PET-OMat-S (machine-learned potential) run on Al3AuNi4 [P4/mmm, no. 123] finished: stiffness matrix element C44 = 103.5 GPa, Poisson's ratio (Hill) = 0.355
SevenNet-0 (machine-learned potential) run on GaZnU [P63/mmc, no. 194] finished: stiffness matrix element C44 = 42.40 GPa, Poisson's ratio (Hill) = 0.339, v_L (polycrystal) = 3.429 km s⁻¹, transverse acoustic velocity v_T in polycrystalline form = 1.691 km s⁻¹, elastic-constant Debye temperature T_D = 214.3 K
PET-OMAD-S (machine-learned potential) run on LiZnP (lithium zinc phosphide) [P63mc, no. 186] finished: stiffness matrix element C44 = 44.71 GPa, Poisson's ratio (Hill) = 0.238, v_L (polycrystal) = 5.700 km s⁻¹, transverse acoustic velocity v_T in polycrystalline form = 3.344 km s⁻¹, elastic-constant Debye temperature T_D = 450.9 K
GFN1-xTB (tight binding) run on ordered GaAs0.8Sb0.2 [I-4m2, no. 119] finished: stiffness matrix element C44 = 32.30 GPa, Poisson's ratio (Hill) = 0.299, Vickers hardness (empirical model) = 3.941 GPa, v_L (polycrystal) = 4.221 km s⁻¹, transverse acoustic velocity v_T in polycrystalline form = 2.261 km s⁻¹, elastic-constant Debye temperature T_D = 256.9 K
DFT (PBEsol) run on GaIn2Sb3 [I-4m2, no. 119] finished: stiffness matrix element C44 = 29.62 GPa, Poisson's ratio (Hill) = 0.283, Vickers hardness (empirical model) = 3.454 GPa, v_L (polycrystal) = 3.660 km s⁻¹, transverse acoustic velocity v_T in polycrystalline form = 2.012 km s⁻¹, elastic-constant Debye temperature T_D = 209.1 K
PET-OMat-S (machine-learned potential) run on CuPtMg4 [I422, no. 97] finished: stiffness matrix element C44 = 31.91 GPa, Poisson's ratio (Hill) = 0.317
PET-MAD-S 1.6 (machine-learned potential) run on GaAlZn2Y [P4/nmm, no. 129], SL with (m, n) = (1, 1) finished: stiffness matrix element C44 = 52.92 GPa, highest phonon frequency at q = 0 for the cell used in the calculation = 304.5 cm⁻¹, Poisson's ratio (Hill) = 0.252, v_L (polycrystal) = 5.064 km s⁻¹, transverse acoustic velocity v_T in polycrystalline form = 2.916 km s⁻¹, elastic-constant Debye temperature T_D = 368.1 K
PET-MAD-S 1.6 (machine-learned potential) run on AlCu2PtSc4 [R-3m, no. 166] finished: stiffness matrix element C44 = 40.54 GPa, Poisson's ratio (Hill) = 0.291, v_L (polycrystal) = 4.877 km s⁻¹, transverse acoustic velocity v_T in polycrystalline form = 2.647 km s⁻¹, elastic-constant Debye temperature T_D = 336.6 K
MACE-MPA-0 (machine-learned potential) run on LaNiGe2Si [I4mm] finished: stiffness matrix element C44 = 61.83 GPa, Poisson's ratio (Hill) = 0.277, v_L (polycrystal) = 4.980 km s⁻¹, transverse acoustic velocity v_T in polycrystalline form = 2.766 km s⁻¹, elastic-constant Debye temperature T_D = 346.5 K
DFT (PBEsol) run on ordered K0.5Na0.5CuSe [P-3m1, no. 164] finished: stiffness matrix element C44 = 16.18 GPa, Poisson's ratio (Hill) = 0.258, v_L (polycrystal) = 4.095 km s⁻¹, transverse acoustic velocity v_T in polycrystalline form = 2.337 km s⁻¹, elastic-constant Debye temperature T_D = 277.5 K
PET-MAD-S 1.6 (machine-learned potential) run on In6N3PAs2 [P3m1, no. 156], ordered P3m1 structure with 17% unlike-atom pairs finished: stiffness matrix element C44 = 27.51 GPa, highest phonon frequency at q = 0 for the cell used in the calculation = 552.4 cm⁻¹, total energy with respect to the P3m1 configuration with 33% unlike-atom pairs = -11.37 meV/atom, Poisson's ratio (Hill) = 0.325, Vickers hardness (empirical model) = 5.053 GPa, v_L (polycrystal) = 4.634 km s⁻¹
SevenNet-l3i5 (machine-learned potential) run on ordered Cd0.25Mg0.75Se0.75Te0.25 [R3m, no. 160] finished: stiffness matrix element C44 = 14.19 GPa, Poisson's ratio (Hill) = 0.326, v_L (polycrystal) = 4.016 km s⁻¹, transverse acoustic velocity v_T in polycrystalline form = 2.040 km s⁻¹, elastic-constant Debye temperature T_D = 220.6 K
MACE-MPA-0 (machine-learned potential) run on In2Sr4C [I41/amd, no. 141] finished: stiffness matrix element C44 = 20.16 GPa, Poisson's ratio (Hill) = 0.208, v_L (polycrystal) = 3.522 km s⁻¹, transverse acoustic velocity v_T in polycrystalline form = 2.139 km s⁻¹, elastic-constant Debye temperature T_D = 222.0 K
DFT-LDA run on TiSnCl6 [Fm-3m, no. 225] finished: stiffness matrix element C44 = 1.30 GPa, Poisson's ratio (Hill) = 0.375
SevenNet-0 (machine-learned potential) run on Co2In2Ge [P-3m1] finished: stiffness matrix element C44 = 29.58 GPa, Poisson's ratio (Hill) = 0.417, v_L (polycrystal) = 4.034 km s⁻¹, transverse acoustic velocity v_T in polycrystalline form = 1.523 km s⁻¹, elastic-constant Debye temperature T_D = 202.8 K
PET-OMat-S (machine-learned potential) run on Al3Ga2In2As7 [R3m, no. 160] finished: stiffness matrix element C44 = 29.17 GPa, Poisson's ratio (Hill) = 0.262, Vickers hardness (empirical model) = 5.004 GPa, v_L (polycrystal) = 4.740 km s⁻¹, transverse acoustic velocity v_T in polycrystalline form = 2.693 km s⁻¹, elastic-constant Debye temperature T_D = 303.6 K
PET-OMAD-S (machine-learned potential) run on MgInAlS4 [I-4] finished: stiffness matrix element C44 = 28.17 GPa, highest phonon frequency at q = 0 for the cell used in the calculation = 441.8 cm⁻¹, Poisson's ratio (Hill) = 0.290, v_L (polycrystal) = 4.298 km s⁻¹, transverse acoustic velocity v_T in polycrystalline form = 2.339 km s⁻¹, elastic-constant Debye temperature T_D = 271.5 K
PET-OMAD-S (machine-learned potential) run on ordered Hg0.5Zn0.5Se [P3m1, no. 156] finished: stiffness matrix element C44 = 17.51 GPa, Poisson's ratio (Hill) = 0.345, v_L (polycrystal) = 3.404 km s⁻¹, transverse acoustic velocity v_T in polycrystalline form = 1.656 km s⁻¹, elastic-constant Debye temperature T_D = 188.2 K
PET-OMat-S (machine-learned potential) run on La2Cu2S5 [P42/m] finished: stiffness matrix element C44 = 14.41 GPa, Poisson's ratio (Hill) = 0.353, v_L (polycrystal) = 4.470 km s⁻¹, transverse acoustic velocity v_T in polycrystalline form = 2.133 km s⁻¹, elastic-constant Debye temperature T_D = 254.1 K
MACE-MPA-0+D3(BJ) (machine-learned potential) run on LaAlSe3 [R-3c] (remark: doubtful: the cell is unstable against strain in DFT) finished: stiffness matrix element C44 = 19.57 GPa, Poisson's ratio (Hill) = 0.383, v_L (polycrystal) = 4.131 km s⁻¹, transverse acoustic velocity v_T in polycrystalline form = 1.796 km s⁻¹, elastic-constant Debye temperature T_D = 211.8 K
DFT (r2SCAN) run on Ge4MgSSe4 [R3m, no. 160] finished: stiffness matrix element C44 = -21.59 GPa
DFT (r2SCAN) run on PbRuNbLi [F-43m, no. 216] finished: stiffness matrix element C44 = 64.82 GPa, Poisson's ratio (Hill) = 0.340, v_L (polycrystal) = 4.649 km s⁻¹, transverse acoustic velocity v_T in polycrystalline form = 2.291 km s⁻¹, elastic-constant Debye temperature T_D = 301.9 K
DFT (PBEsol) run on AlRu4Nb3 [R-3m, no. 166] finished: stiffness matrix element C44 = 41.97 GPa, Poisson's ratio (Hill) = 0.399, v_L (polycrystal) = 5.727 km s⁻¹, transverse acoustic velocity v_T in polycrystalline form = 2.350 km s⁻¹, elastic-constant Debye temperature T_D = 321.8 K
PET-OMat-S (machine-learned potential) run on MoZr2HfN4 [P3m1, no. 156] finished: stiffness matrix element C44 = 97.07 GPa, Poisson's ratio (Hill) = 0.303, v_L (polycrystal) = 6.538 km s⁻¹, transverse acoustic velocity v_T in polycrystalline form = 3.478 km s⁻¹, elastic-constant Debye temperature T_D = 513.4 K
DFT-LDA run on TaRhPb [F-43m] finished: stiffness matrix element C44 = 61.99 GPa, Poisson's ratio (Hill) = 0.348, v_L (polycrystal) = 4.314 km s⁻¹, transverse acoustic velocity v_T in polycrystalline form = 2.085 km s⁻¹, elastic-constant Debye temperature T_D = 259.3 K
MACE-MPA-0 (machine-learned potential) run on Ba2KSbO [P4/mmm, no. 123] finished: stiffness matrix element C44 = 21.45 GPa, Poisson's ratio (Hill) = 0.262, v_L (polycrystal) = 3.967 km s⁻¹, transverse acoustic velocity v_T in polycrystalline form = 2.254 km s⁻¹, elastic-constant Debye temperature T_D = 236.5 K
PET-MAD-S 1.6 (machine-learned potential) run on Rh2ZnIn [P4/mmm] finished: stiffness matrix element C44 = 90.10 GPa, Poisson's ratio (Hill) = 0.280, v_L (polycrystal) = 5.011 km s⁻¹, transverse acoustic velocity v_T in polycrystalline form = 2.769 km s⁻¹, elastic-constant Debye temperature T_D = 373.6 K
PET-MAD-S 1.6 (machine-learned potential) run on ZnAuLa2SiGe [P-6m2, no. 187], SL with (m, n) = (1, 1) finished: stiffness matrix element C44 = 39.97 GPa, highest phonon frequency at q = 0 for the cell used in the calculation = 280.6 cm⁻¹, Poisson's ratio (Hill) = 0.263, v_L (polycrystal) = 4.039 km s⁻¹, transverse acoustic velocity v_T in polycrystalline form = 2.292 km s⁻¹, elastic-constant Debye temperature T_D = 265.9 K
PET-OMat-S (machine-learned potential) run on SnPd5Re [P4/mmm, no. 123] finished: stiffness matrix element C44 = 65.82 GPa, Poisson's ratio (Hill) = 0.333, v_L (polycrystal) = 4.419 km s⁻¹, transverse acoustic velocity v_T in polycrystalline form = 2.209 km s⁻¹, elastic-constant Debye temperature T_D = 287.1 K
SevenNet-0 (machine-learned potential) run on ordered Zn0.75Hg0.25S0.5Se0.5 [R3m, no. 160] finished: stiffness matrix element C44 = 17.91 GPa, Poisson's ratio (Hill) = 0.337, v_L (polycrystal) = 3.919 km s⁻¹, transverse acoustic velocity v_T in polycrystalline form = 1.942 km s⁻¹, elastic-constant Debye temperature T_D = 226.4 K
hybrid DFT (HSE06) run on Ni2VSi2 [I4/mmm, no. 139] finished: stiffness matrix element C44 = 71.91 GPa, maximum local spin moment = 1.349 μ_B
DFT (PBEsol) run on gillespite-type CrSrSi4O10 finished: stiffness matrix element C44 = 22.65 GPa, maximum local spin moment = 3.087 μ_B, Poisson's ratio (Hill) = 0.330, v_L (polycrystal) = 6.801 km s⁻¹, transverse acoustic velocity v_T in polycrystalline form = 3.424 km s⁻¹, elastic-constant Debye temperature T_D = 479.6 K